Computed values

At the DFT-HSE06 level, wurtzstannite Cu2ZnSnS4 shows a volume of the conventional unit cell (16 atoms) of 323.0 Å³.
According to r2SCAN+rVV10, MnNi2 (I41/amd, tetragonal) has a volume of the conventional unit cell (24 atoms) of 272.9 Å³.
According to DFT-PBEsol, TiAuAl (P63/mmc, hexagonal) has a volume of the conventional unit cell (Z = 2) of 95.67 Å³.
At the r2SCAN+rVV10 level, Y2PdAg (P4/mmm) shows a volume of the conventional unit cell of 89.16 Å³ and a number of atoms in the cell of 4.
At the r2SCAN+U level, CaCo3(P2O7)2 (P21/c) shows a volume of the conventional unit cell (44 atoms) of 495.9 Å³ and a volume per atom of 11.27 Å³.
At the r2SCAN+rVV10 level, Ag3Hg2In3Te8 (P-4, tetragonal) shows a volume of the conventional unit cell of 542.6 Å³ and a number of atoms in the cell of 16.
According to DFT-PBE, YTaO4 (P21, monoclinic) has a volume of the conventional unit cell of 145.9 Å³ and a number of atoms in the cell of 12.
At the DFT-PBEsol level, Ca2CdO3 (P-3m1, trigonal) shows a volume of the conventional unit cell of 80.19 Å³ and a number of atoms in the cell of 6.
At the MACE-MPA-0 (machine-learned potential) level, BaEuRu2Ir2Ge4 (C222, orthorhombic) shows a volume of the conventional unit cell (20 atoms) of 406.8 Å³.
At the DFT-r2SCAN level, W3Co2Al (P-1, triclinic) shows a volume of the conventional unit cell of 977.0 Å³, a number of atoms in the cell of 72 and a volume per atom of 13.57 Å³.
At the DFT-PBEsol level, LaZn3 (P63/mmc, hexagonal) shows a volume of the conventional unit cell (Z = 2) of 162.6 Å³.
At the DFT (LDA) level, AlBN2 (P-6m2) shows a volume of the conventional unit cell of 47.58 Å³ and a number of formula units Z of 1.